Computed values

| Crystal | Theory | Remark | Computed insulator bandgap E_g [eV] |
|---|---|---|---|
| a-Ba0.8Zr0.2O1.2/1L WSe2 heterojunction | dielectric-dependent PBE0 | a learned potential made the glass; this method failed its lab check | 4.205 |
| amorphous Ge0.5Ta0.5O1.37N0.59 on 4H-SiC | dielectric-dependent PBE0 | a learned potential made the glass | 4.557 |
| a-La0.5Si0.5O1.07N0.46/GaN heterojunction | dielectric-dependent PBE0 | a learned potential made the glass | 4.966 |
| a-Sc0.6Ti0.4O1.7/1L MoS2 heterojunction | dielectric-dependent PBE0 | a learned potential made the glass; this method failed its lab check | 5.233 |